Calculations on Ruddlesden–Popper Na2La2Ti3O10 with DFT-r2SCAN yield a Bader partial charge averaged over Na sites of 0.89 e, a Bader partial charge averaged over La sites of 2.18 e, a Bader partial charge averaged over Ti sites of 2.30 e and a Bader partial charge averaged over O sites of -1.30 e.
With r2SCAN+rVV10, we obtain for orthorhombic Ga1 Mn2 Na1 Se4 (#31) a Bader partial charge averaged over Na sites of 0.84 e, a Bader partial charge averaged over Mn sites of 1.13 e, a Bader partial charge averaged over Ga sites of 1.12 e and a Bader partial charge averaged over Se sites of -1.06 e.